First-principles data

V₂BC [Cmcm]
functional: PBEsol
cell volume V: 143.0 Å³
number of atoms in the cell: 16
volume per atom: 8.940 Å³